Simulation summary

When La2ZnSi (Imm2) is calculated with r2SCAN, the La 5d electron count per atom (filled states) is 2.5, the DOS-weighted average of E − EF over occupied La 5d states is -1.69 eV, the La 4f electron count per atom (filled states) is 0.2, the DOS-weighted average of E − EF over occupied La 4f states is -1.20 eV, the Zn 3d electron count per atom (filled states) is 9.9 and the DOS-weighted average of E − EF over occupied Zn 3d states is -7.14 eV.
We ran r²SCAN+rVV10 on C16H10N4O4 (P-1) and found that its N 2p electron count per atom (filled states) is 3.5 and its centre of gravity of the occupied N 2p states with respect to the top of the valence band is -2.70 eV.
We ran r2SCAN on TlBi3O4Br2 (Amm2) and found that its Bi 6p electron count per atom (filled states) is 1.4, its centre of gravity of the occupied Bi 6p states with respect to the top of the valence band is -3.75 eV, its O 2p electron count per atom (filled states) is 5.0, its centre of gravity of the occupied O 2p states with respect to the top of the valence band is -3.00 eV, its Br 4p electron count per atom (filled states) is 5.5 and its centre of gravity of the occupied Br 4p states with respect to the top of the valence band is -1.84 eV.
We ran r2SCAN on Ga(SH)S (Pna21) and found that its Ga 4s electron count per atom (filled states) is 1.0, its centre of gravity of the occupied Ga 4s states with respect to the top of the valence band is -7.35 eV, its Ga 4p electron count per atom (filled states) is 1.6, its H 1s electron count per atom (filled states) is 0.5, its centre of gravity of the occupied H 1s states with respect to the top of the valence band is -5.40 eV and its S 3p electron count per atom (filled states) is 4.6.
When RbAsClF3 (P-1) is calculated with r2SCAN, the Rb 4p electron count per atom (filled states) is 6.0, the centre of gravity of the occupied Rb 4p states with respect to the top of the valence band is -8.52 eV, the As 4s electron count per atom (filled states) is 1.6, the centre of gravity of the occupied As 4s states with respect to the top of the valence band is -7.29 eV, the As 4p electron count per atom (filled states) is 1.4 and the centre of gravity of the occupied As 4p states with respect to the top of the valence band is -4.54 eV.
When Ca3(SeO4)(TeO3)2 (P21) is calculated with r2SCAN, the O 2p electron count per atom (filled states) is 5.1 and the centre of gravity of the occupied O 2p states with respect to the top of the valence band is -2.12 eV.
We ran r2SCAN on Mg4RuPtGe2 (P-6m2) and found that its Ge 4p electron count per atom (filled states) is 3.5 and its DOS-weighted average of E − EF over occupied Ge 4p states is -3.41 eV.
We ran r2SCAN on BaAgAu10 (Pmmm) and found that its Ba 5p electron count per atom (filled states) is 6.0, its DOS-weighted average of E − EF over occupied Ba 5p states is -13.77 eV, its Ag 4d electron count per atom (filled states) is 9.9, its DOS-weighted average of E − EF over occupied Ag 4d states is -4.00 eV, its Au 5d electron count per atom (filled states) is 9.8 and its DOS-weighted average of E − EF over occupied Au 5d states is -4.40 eV.
We ran r²SCAN+rVV10 on GaSb (P42/mnm) and found that its Ga 4s electron count per atom (filled states) is 1.2, its centre of gravity of the occupied Ga 4s states with respect to the top of the valence band is -6.97 eV, its Ga 4p electron count per atom (filled states) is 2.0, its Sb 5s electron count per atom (filled states) is 1.4, its centre of gravity of the occupied Sb 5s states with respect to the top of the valence band is -9.65 eV and its Sb 5p electron count per atom (filled states) is 3.4.
We ran r2SCAN on ScCuIn2 (Cmcm) and found that its Sc 3d electron count per atom (filled states) is 1.8, its DOS-weighted average of E − EF over occupied Sc 3d states is -1.74 eV, its Cu 3d electron count per atom (filled states) is 9.7, its DOS-weighted average of E − EF over occupied Cu 3d states is -3.65 eV, its In 5s electron count per atom (filled states) is 1.1 and its DOS-weighted average of E − EF over occupied In 5s states is -6.29 eV.
When La8CuIn2 (C2/m) is calculated with r2SCAN, the In 5s electron count per atom (filled states) is 1.1, the DOS-weighted average of E − EF over occupied In 5s states is -5.40 eV, the In 5p electron count per atom (filled states) is 2.1 and the DOS-weighted average of E − EF over occupied In 5p states is -1.42 eV.
When La2PdAg (P21/m) is calculated with r2SCAN, the La 5d electron count per atom (filled states) is 2.1, the DOS-weighted average of E − EF over occupied La 5d states is -1.80 eV, the La 4f electron count per atom (filled states) is 0.1, the DOS-weighted average of E − EF over occupied La 4f states is -1.91 eV, the Pd 4d electron count per atom (filled states) is 9.2 and the DOS-weighted average of E − EF over occupied Pd 4d states is -3.25 eV.
We ran r²SCAN+rVV10 on CsCl5 (C2/m) and found that its Cs 5p electron count per atom (filled states) is 6.0, its centre of gravity of the occupied Cs 5p states with respect to the top of the valence band is -6.35 eV, its Cl 3p electron count per atom (filled states) is 5.1 and its centre of gravity of the occupied Cl 3p states with respect to the top of the valence band is -2.04 eV.
When MoNi6Zn (Pmm2) is calculated with r2SCAN, the Mo 4d electron count per atom (filled states) is 5.4, the DOS-weighted average of E − EF over occupied Mo 4d states is -3.46 eV, the Ni 3d electron count per atom (filled states) is 8.9, the DOS-weighted average of E − EF over occupied Ni 3d states is -2.07 eV, the Zn 3d electron count per atom (filled states) is 10 and the DOS-weighted average of E − EF over occupied Zn 3d states is -7.32 eV.
We ran r2SCAN on RbOsIrP2 (I-4m2) and found that its Rb 4p electron count per atom (filled states) is 6.0, its DOS-weighted average of E − EF over occupied Rb 4p states is -11.99 eV, its Os 5d electron count per atom (filled states) is 7.2, its DOS-weighted average of E − EF over occupied Os 5d states is -2.98 eV, its Ir 5d electron count per atom (filled states) is 8.0 and its DOS-weighted average of E − EF over occupied Ir 5d states is -3.58 eV.
We ran r²SCAN+rVV10 on C18H18BNO (P-1) and found that its O 2p electron count per atom (filled states) is 4.1, its centre of gravity of the occupied O 2p states with respect to the top of the valence band is -5.58 eV, its N 2p electron count per atom (filled states) is 3.1 and its centre of gravity of the occupied N 2p states with respect to the top of the valence band is -6.19 eV.
We ran r²SCAN+rVV10 on C3H5ClN2O (P21/c) and found that its N 2p electron count per atom (filled states) is 3.2, its centre of gravity of the occupied N 2p states with respect to the top of the valence band is -6.38 eV, its Cl 3p electron count per atom (filled states) is 5.7 and its centre of gravity of the occupied Cl 3p states with respect to the top of the valence band is -0.47 eV.
We ran r2SCAN on SrZnIn3 (Cmcm) and found that its Zn 3d electron count per atom (filled states) is 10, its DOS-weighted average of E − EF over occupied Zn 3d states is -7.65 eV, its In 5s electron count per atom (filled states) is 1.2, its DOS-weighted average of E − EF over occupied In 5s states is -5.67 eV, its In 5p electron count per atom (filled states) is 2.5 and its DOS-weighted average of E − EF over occupied In 5p states is -2.85 eV.
We ran r2SCAN on SrLa5F17 (Cm) and found that its La 5d electron count per atom (filled states) is 0.9, its centre of gravity of the occupied La 5d states with respect to the top of the valence band is -2.10 eV, its La 4f electron count per atom (filled states) is 0.2, its centre of gravity of the occupied La 4f states with respect to the top of the valence band is -1.31 eV, its F 2p electron count per atom (filled states) is 5.5 and its centre of gravity of the occupied F 2p states with respect to the top of the valence band is -1.25 eV.
When C14H20CaO2 (Fdd2) is calculated with r²SCAN+rVV10, the H 1s electron count per atom (filled states) is 0.7, the centre of gravity of the occupied H 1s states with respect to the top of the valence band is -5.86 eV, the C 2p electron count per atom (filled states) is 2.9, the centre of gravity of the occupied C 2p states with respect to the top of the valence band is -4.62 eV, the O 2p electron count per atom (filled states) is 4.3 and the centre of gravity of the occupied O 2p states with respect to the top of the valence band is -5.00 eV.
We ran r2SCAN on La2PdGa4Al3 (P-4m2) and found that its Ga 4s electron count per atom (filled states) is 1.0, its DOS-weighted average of E − EF over occupied Ga 4s states is -6.90 eV, its Ga 4p electron count per atom (filled states) is 2.2, its DOS-weighted average of E − EF over occupied Ga 4p states is -3.08 eV, its Al 3p electron count per atom (filled states) is 2.0 and its DOS-weighted average of E − EF over occupied Al 3p states is -3.59 eV.
We ran r2SCAN on Sc3Mn2RhSi3 (Amm2) and found that its Sc 3d electron count per atom (filled states) is 1.9, its DOS-weighted average of E − EF over occupied Sc 3d states is -2.18 eV, its Mn 3d electron count per atom (filled states) is 5.6, its DOS-weighted average of E − EF over occupied Mn 3d states is -3.15 eV, its Rh 4d electron count per atom (filled states) is 8.4 and its DOS-weighted average of E − EF over occupied Rh 4d states is -3.02 eV.
We ran r²SCAN+rVV10 on Cs3Ag2CdBr9 (P-3m1) and found that its Br 4p electron count per atom (filled states) is 5.6 and its DOS-weighted average of E − EF over occupied Br 4p states is -1.85 eV.
When CaAs2 (Pnma) is calculated with r2SCAN, the As 4s electron count per atom (filled states) is 1.8, the DOS-weighted average of E − EF over occupied As 4s states is -11.31 eV, the As 4p electron count per atom (filled states) is 3.8 and the DOS-weighted average of E − EF over occupied As 4p states is -3.49 eV.
When Ca2MgAu2 (C2/m) is calculated with r2SCAN, the Au 5d electron count per atom (filled states) is 9.8 and the DOS-weighted average of E − EF over occupied Au 5d states is -4.92 eV.
When Ti3FeC (Cmcm) is calculated with r2SCAN, the Ti 3d electron count per atom (filled states) is 2.9, the DOS-weighted average of E − EF over occupied Ti 3d states is -1.88 eV, the Fe 3d electron count per atom (filled states) is 6.8, the DOS-weighted average of E − EF over occupied Fe 3d states is -2.19 eV, the C 2p electron count per atom (filled states) is 3.4 and the DOS-weighted average of E − EF over occupied C 2p states is -3.43 eV.
When HfRuAl (P-62m) is calculated with r2SCAN, the Hf 5d electron count per atom (filled states) is 2.9, the DOS-weighted average of E − EF over occupied Hf 5d states is -2.46 eV, the Ru 4d electron count per atom (filled states) is 7.5, the DOS-weighted average of E − EF over occupied Ru 4d states is -2.41 eV, the Al 3p electron count per atom (filled states) is 2.1 and the DOS-weighted average of E − EF over occupied Al 3p states is -3.08 eV.
We ran r2SCAN on Ti2Ir2PdCuAl2 (P-4m2) and found that its Ti 3d electron count per atom (filled states) is 2.8, its DOS-weighted average of E − EF over occupied Ti 3d states is -2.73 eV, its Ir 5d electron count per atom (filled states) is 8.1, its DOS-weighted average of E − EF over occupied Ir 5d states is -3.50 eV, its Pd 4d electron count per atom (filled states) is 9.2 and its DOS-weighted average of E − EF over occupied Pd 4d states is -4.18 eV.
When Zr2Cu2Si2AsP (P4mm) is calculated with r2SCAN, the Zr 4d electron count per atom (filled states) is 3.2, the DOS-weighted average of E − EF over occupied Zr 4d states is -3.12 eV, the Cu 3d electron count per atom (filled states) is 9.7, the DOS-weighted average of E − EF over occupied Cu 3d states is -3.87 eV, the Si 3p electron count per atom (filled states) is 2.8 and the DOS-weighted average of E − EF over occupied Si 3p states is -3.80 eV.
We ran r2SCAN on Sr4Ce3NpN8 (R-3m) and found that its Ce 5d electron count per atom (filled states) is 1.7, its centre of gravity of the occupied Ce 5d states with respect to the top of the valence band is -2.61 eV, its Ce 4f electron count per atom (filled states) is 0.9, its centre of gravity of the occupied Ce 4f states with respect to the top of the valence band is -1.64 eV, its Np 6d electron count per atom (filled states) is 1.7 and its centre of gravity of the occupied Np 6d states with respect to the top of the valence band is -2.68 eV.
We ran r²SCAN+rVV10 on CsCdAsBr6 (P312) and found that its Cs 5p electron count per atom (filled states) is 6.0, its centre of gravity of the occupied Cs 5p states with respect to the top of the valence band is -6.89 eV, its Cd 4d electron count per atom (filled states) is 10, its centre of gravity of the occupied Cd 4d states with respect to the top of the valence band is -7.16 eV, its As 4s electron count per atom (filled states) is 2.0 and its centre of gravity of the occupied As 4s states with respect to the top of the valence band is -9.17 eV.
We ran r2SCAN on La4AgC (C2/c) and found that its La 5d electron count per atom (filled states) is 2.2, its DOS-weighted average of E − EF over occupied La 5d states is -1.42 eV, its La 4f electron count per atom (filled states) is 0.2, its DOS-weighted average of E − EF over occupied La 4f states is -1.27 eV, its Ag 4d electron count per atom (filled states) is 9.8 and its DOS-weighted average of E − EF over occupied Ag 4d states is -4.80 eV.